Crystal, Space group, Theory, Result
ThPtAl, P-62m, r2SCAN meta-GGA, Al quadrupolar coupling constant CQ (absolute value) 3.69 MHz; highest-frequency Al NQR line 1.08 MHz
IrPdZnGa, P4mm, r2SCAN meta-GGA, Zn quadrupolar coupling constant CQ (absolute value) 3.31 MHz; highest-frequency Zn NQR line 0.992 MHz; Vzz at the Ga nucleus -0.12 ×10²¹ V/m²; electric field gradient asymmetry η at the gallium nucleus 0.00; Ga quadrupolar coupling constant CQ (absolute value) 0.478 MHz; highest-frequency Ga NQR line 0.239 MHz
Na2LaHgF8, P-1, r2SCAN meta-GGA, La quadrupolar coupling constant CQ (absolute value) 61.1 MHz; highest-frequency La NQR line 12.9 MHz
Hf2NiB2, Cmmm, r2SCAN meta-GGA, Ni quadrupolar coupling constant CQ (absolute value) 10.5 MHz; highest-frequency Ni NQR line 5.28 MHz; Vzz at the B nucleus 0.33 ×10²¹ V/m²; electric field gradient asymmetry η at the boron nucleus 0.59; B quadrupolar coupling constant CQ (absolute value) 0.320 MHz; highest-frequency B NQR line 0.169 MHz
La2Co2Cu, Immm, r2SCAN meta-GGA, Co quadrupolar coupling constant CQ (absolute value) 44.6 MHz; highest-frequency Co NQR line 9.55 MHz; Vzz at the Cu nucleus -8.72 ×10²¹ V/m²; electric field gradient asymmetry η at the copper nucleus 0.11; Cu quadrupolar coupling constant CQ (absolute value) 46.4 MHz; highest-frequency Cu NQR line 23.2 MHz
CuAlGeS4, I-4, r2SCAN meta-GGA, Al quadrupolar coupling constant CQ (absolute value) 0.303 MHz; highest-frequency Al NQR line 0.091 MHz; Vzz at the Ge nucleus -0.37 ×10²¹ V/m²; electric field gradient asymmetry η at the germanium nucleus 0.00; Ge quadrupolar coupling constant CQ (absolute value) 1.76 MHz; highest-frequency Ge NQR line 0.294 MHz
SrPdPtBi2, P2_1/m, r²SCAN+rVV10, Pd quadrupolar coupling constant CQ (absolute value) 15.8 MHz; highest-frequency Pd NQR line 4.27 MHz
RbGeVTe3, P2_1/m, r²SCAN+rVV10, Ge quadrupolar coupling constant CQ (absolute value) 36.1 MHz; highest-frequency Ge NQR line 6.01 MHz; Vzz at the V nucleus 2.99 ×10²¹ V/m²; electric field gradient asymmetry η at the vanadium nucleus 0.54; V quadrupolar coupling constant CQ (absolute value) 3.76 MHz; highest-frequency V NQR line 0.781 MHz
BiMnO4, I41/a, r²SCAN+U, Mn quadrupolar coupling constant CQ (absolute value) 35.4 MHz; highest-frequency Mn NQR line 10.6 MHz; Vzz at the O nucleus 8.26 ×10²¹ V/m²; electric field gradient asymmetry η at the oxygen nucleus 0.66; O quadrupolar coupling constant CQ (absolute value) 5.11 MHz; highest-frequency O NQR line 1.43 MHz
KEuO2, P6_3/mmc, r2SCAN meta-GGA, O quadrupolar coupling constant CQ (absolute value) 0.931 MHz; highest-frequency O NQR line 0.279 MHz
SrCu6Ge2, P4/mmm, r2SCAN meta-GGA, Ge quadrupolar coupling constant CQ (absolute value) 41.2 MHz; highest-frequency Ge NQR line 6.87 MHz
V2GaN MAX phase, -, r2SCAN meta-GGA, Ga quadrupolar coupling constant CQ (absolute value) 56.2 MHz; highest-frequency Ga NQR line 28.2 MHz; Vzz at the N nucleus 0.38 ×10²¹ V/m²; electric field gradient asymmetry η at the nitrogen nucleus 0.25; N quadrupolar coupling constant CQ (absolute value) 0.189 MHz; highest-frequency N NQR line 0.154 MHz
CaPd2Ge2, I4/mmm, r2SCAN meta-GGA, Ge quadrupolar coupling constant CQ (absolute value) 19.0 MHz; highest-frequency Ge NQR line 3.17 MHz
C7H12Cl3NO4S, P-1, r²SCAN+rVV10, S quadrupolar coupling constant CQ (absolute value) 44.8 MHz; highest-frequency S NQR line 23.8 MHz
LaH2At, Pmmn, r2SCAN meta-GGA, H quadrupolar coupling constant CQ (absolute value) 0.023 MHz; highest-frequency H NQR line 0.019 MHz; Vzz at the At nucleus 32.7 ×10²¹ V/m²; electric field gradient asymmetry η at the astatine nucleus 0.04
CsNa2AlSb2, Ibam, r²SCAN+rVV10, Na quadrupolar coupling constant CQ (absolute value) 3.74 MHz; highest-frequency Na NQR line 1.93 MHz; Vzz at the Al nucleus -0.47 ×10²¹ V/m²; electric field gradient asymmetry η at the aluminum nucleus 0.96; Al quadrupolar coupling constant CQ (absolute value) 1.66 MHz; highest-frequency Al NQR line 0.442 MHz